First-principles data

| compound | symmetry | theory | La 5d PDOS at EF (states/eV/La atom) | La 4f PDOS at EF (states/eV/La atom) | Ni 3d PDOS at EF (states/eV/Ni atom) | Cd 4d PDOS at EF (states/eV/Cd atom) |
|---|---|---|---|---|---|---|
| LaMgNiCd | Cmc2₁ | r2SCAN | 0.88 | 0.093 | 0.36 | 0.010 |